Simulation summary

With r²SCAN+U shifted to the HSE06 gap, we obtain for hexagonal InFeO3 a refractive index at long wavelengths of 2.11, an electronic permittivity of 4.47, a refractive index at 589 nm of 2.20, a birefringence at long wavelengths of 0.029, a birefringence at 589 nm of 0.039 and a Abbe number of 16.
Calculations on Ag2P2O7 [C2/m] with r²SCAN shifted to the HSE06 gap yield a refractive index at long wavelengths of 2.32, an electronic permittivity of 5.38, a refractive index at 589 nm of 3.66, a birefringence at long wavelengths of 1.009, a birefringence at 589 nm of 3.150 and an onset of direct absorption at 1 per μm of 2.17 eV.
With r²SCAN+rVV10 shifted to the HSE06 gap, we obtain for Ba4SiBr4 [C2/m] a refractive index at long wavelengths of 2.48, an electronic permittivity of 6.13, a refractive index at 589 nm of 2.28, a birefringence at long wavelengths of 0.298, a birefringence at 589 nm of 0.321 and an onset of direct absorption at 1 per μm of 1.11 eV.
Calculations on (NH4)2Cd3(SO4)3(OH)2·2H2O [Cmc2_1] with r²SCAN+rVV10 shifted to the HSE06 gap yield a refractive index at long wavelengths of 1.62, an electronic permittivity of 2.61, a refractive index at 589 nm of 1.63, a birefringence at long wavelengths of 0.012, a birefringence at 589 nm of 0.012 and a Abbe number of 69.
Calculations on CoPbK2Cl6 [P-1] with r²SCAN+U+rVV10 shifted to the HSE06 gap yield a refractive index at long wavelengths of 1.83, an electronic permittivity of 3.34, a refractive index at 589 nm of 1.87, a birefringence at long wavelengths of 0.026, a birefringence at 589 nm of 0.029 and a Abbe number of 25.
Calculations on Np2ScK3O9 [P-3m1] with r²SCAN shifted to the HSE06 gap yield a refractive index at long wavelengths of 2.11, an electronic permittivity of 4.43, a refractive index at 589 nm of 2.18, a birefringence at long wavelengths of 0.014, a birefringence at 589 nm of 0.019 and a Abbe number of 18.
With r²SCAN+rVV10 shifted to the HSE06 gap, we obtain for PuInPbBr6 [P-31c] a refractive index at long wavelengths of 1.96, an electronic permittivity of 3.86, a refractive index at 589 nm of 2.03, a birefringence at long wavelengths of 0.043, a birefringence at 589 nm of 0.046 and an onset of direct absorption at 1 per μm of 2.76 eV.
With r²SCAN+U shifted to the HSE06 gap, we obtain for CrMn2NaCl8 [P2/m] a refractive index at long wavelengths of 1.91, an electronic permittivity of 3.66, a refractive index at 589 nm of 2.01, a birefringence at long wavelengths of 0.033, a birefringence at 589 nm of 0.073 and an onset of direct absorption at 1 per μm of 2.78 eV.